Calculations on CoNi3 in R-3m with EAM (force field) yield a unit cell volume (hexagonal axes, 12 atoms) of 131.6 Å³.
With DFT-LDA, we obtain for rock-salt LiCl in Fm-3m a unit cell volume (8 atoms) of 122.4 Å³ and a volume per atom of 15.30 Å³.